Calculated properties

tetragonal Au4 Bi1 Sr2 Zn3 (P$\bar{4}$m2) / DFT (r2SCAN) / magnitude of the Bi quadrupole coupling constant: 248 MHz / Bi NQR frequency ν$_{NQR}$ (highest line): 41.3 MHz
Mg(10$\bar{1}$0) contact to WSSe monolayer (S side down) / r²SCAN+rVV10 / unrelaxed work of separation W$_{sep}$: 0.563 J m⁻² / interlayer distance: 2.538 Å / contact work function: 3.718 eV
SrY2Si3O10 (P-1) / DFT (r2SCAN) / E$_{form}$: -3.44 eV/atom
monoclinic Cs2 Na1 O4 P1 (P2$_1$/m) / DFT (r2SCAN) / zz component of the Na electric-field-gradient tensor in its principal axis system: 0.54 ×10²¹ V/m² / η of the EFG at Na: 0.09 / magnitude of the Na quadrupole coupling constant: 1.37 MHz / Na NQR frequency ν$_{NQR}$ (highest line): 0.684 MHz / zz component of the P electric-field-gradient tensor in its principal axis system: -0.62 ×10²¹ V/m² / η of the EFG at P: 0.32
W$_{75}$Zr$_{25}$ metallic glass / DFT (r2SCAN) (remark: a learned potential made the glass) / mass density: 14.778 g/cm3 / average atomic coordination: 12.673 / average nearest-neighbor bond length: 2.972 Å / E$_{form}$: 0.326 eV/atom
Ba4Mn3ScO12 (R-3m), (0001) surface, ending in half a plane of Sc over 3 O / DFT (r2SCAN) / work function Φ: 3.34 eV
orthorhombic Ba3 H1 O13 Sr1 Ti6 (Cmmm) / DFT (r2SCAN) / ρ: 5.51 g/cm3 / formation energy with respect to competing phases: 42 meV atom⁻¹ / atomisation energy per atom: 6.22 eV/atom / electronic DOS g(E$_F$): 0.14 per eV per atom
(11$\bar{2}$0)-oriented rhombohedral Ir1 Lu1 O6 Sr3 surface (R$\bar{3}$c) / DFT (r2SCAN) / surface ionization potential (IP): 2.32 eV
tetragonal Ir6 Ti1 W1 (P4/mmm) / DFT (r2SCAN) / unscreened free-carrier plasma energy ħω_p: 5.38 eV / lowest bare plasma energy over all polarisations: 5.29 eV / solar absorptance at zero transmittance: 37 % / daylight transmittance of a 10 nm film: 8 % / hyperbolic bandwidth: 0.00 eV / absorptive part ε$_2$ of the interband dielectric function averaged from 800 to 2500 nm: 32
(1 0 0)-oriented orthorhombic Ba1 Co1 O1 S1 surface (Cmcm), Ba1 Co1 O1 S1-terminated, with Ba1 Co1 O1 S1 beneath / DFT (r2SCAN) / sphere-integrated magnetic moment of the topmost cobalt atoms: 2.07 Bohr magnetons
Ga5SbAs4 (I-4) / DFT (r2SCAN) / mean atomic volume: 23.9 Å^3/atom
tetragonal Ca3 Fe2 O6 (I4/mmm) / r²SCAN+U / computed minimum direct energy gap: 2.74 eV
Pt5GaAs (P4/mmm) / DFT (r2SCAN) / mean atomic volume: 15.8 Å^3/atom
tetragonal Bi2 Ge2 In1 Pt7 (I4/mmm) / DFT (r2SCAN) / mean Pt Bader volume: 20.8 Å3 / mean In Bader volume: 13.0 Å3 / mean Ge Bader volume: 16.6 Å3 / mean Bi Bader volume: 24.1 Å3
Pt1 S1 Se1, point defect I$_{Se}$ in a sheet, 1 out of 12 / DFT-PBEsol / energy of substitution: 1.07 eV
Rb2CsIrO6 (Fm-3m) / DFT-PBEsol (remark: doubtful: two programs disagree under PBEsol) / median photon energy of the optical transitions: 1.873 eV